First-principles data

compound & space group & system & theory & remark & result & experiment \\
\hline
rhombohedral Bi2Te3 & - & - & HSE06 + SOC & - & conduction-band effective mass along the lightest axis 0.11 mₑ; electron effective mass along the heaviest direction 1.3 mₑ; electron density-of-states effective mass 0.35 mₑ; conduction-band effective DOS at 300 K 5.2e+18 per cm³; hole effective mass m_h* 0.17 mₑ; hole effective mass along the lightest direction 0.14 mₑ & electron mass = 0.58 m_e (tetradymite, density-of-states), hole mass = 0.21 m_e (300 K) \\
Ruddlesden–Popper KLaTiO4 & - & - & GW (G0W0 from r²SCAN) & - & Z_VBM 0.76; Z factor at the conduction band edge 0.76 & - \\
glassy C0.73Si0.27 (mass density 2.755 g cm⁻³) & - & - & r²SCAN+rVV10 & a learned potential made the glass & modulus of elasticity 283.705 GPa; average nearest-neighbor bond length 1.737 Å; energy of formation 0.522 eV atom⁻¹; hydrostatic stress (compression positive) 1.586 GPa & - \\
Ag2CdGeTe2Se2 & Fmm2 & - & r²SCAN+rVV10 & - & solar absorptance of an opaque sample 71 %; visible light transmittance of a 10 nm film 61 %; hyperbolic bandwidth 0.00 eV; average imaginary part of the interband relative permittivity (800–2500 nm) 3.2 & - \\
Pb7Se2Te5 & P-1 & Sb-for-Pb substitution (site 1 of 4), 1 out of 14 & AM05 & doubtful: it includes the strain energy of another functional's geometry & ΔE_sub 1.2 eV & - \\
glassy N-Si (42.9 at.% Si, balance N) & - & Cl in an interstitial position, arithmetic mean over sites & DFT-HSE06 & this method missed its lab check in oxides; a learned potential made the glass & vertical CTL (0 → -1) vs. VBM 2.45 eV; vertical CTL (0 → -1) depth from the CBM 1.76 eV & - \\
W3Ge4Si2 & C222 & - & DFT-PBEsol & - & average volume per atom 14 A^3/atom & - \\
Al5As2PSe3 & Pmm2 & - & DFT-r2SCAN & - & formation energy from the elements -0.8 eV atom⁻¹ & - \\
rubidium osmium chloride Rb2OsCl6 & I4/mmm & recoil-free γ-ray resonance absorption by osmium-189 & r²SCAN+rVV10 & - & δ(Os) relative to the ¹⁸⁹Ir source 0.94 mm/s & - \\
ordered HgS0.5Se0.5 & Pmn21 & - & Stillinger-Weber (force field) & - & average volume per atom 27 A^3/atom & - \\
Pd4GaBi5 & C2/m & - & DFT-r2SCAN & - & Fermi-level DOS projected onto Pd 4d orbitals (per eV per Pd atom) 0.20; Fermi-level DOS projected onto Ga 4s orbitals (per eV per Ga atom) 0.10; Fermi-level DOS projected onto Ga 4p orbitals (per eV per Ga atom) 0.25; Fermi-level DOS projected onto Bi 6s orbitals (per eV per Bi atom) 0.035; Fermi-level DOS projected onto Bi 6p orbitals (per eV per Bi atom) 0.46 & - \\
Zr3TeO8 & Pc & - & DFT-r2SCAN & - & formation energy from the elements -3.0 eV atom⁻¹ & - \\